Calculated properties

Task: estimate the DFT-r2SCAN result for V<sub>3</sub>NP (space group I4/mcm, #140).
Answer: cell volume V (20 atoms) 226.6 Å³

Q: What does LAK give for MgIn<sub>2</sub>SiO<sub>6</sub> (space group I4/m, #87)?
A: The cell volume V (Z = 2) is 203.7 Å³.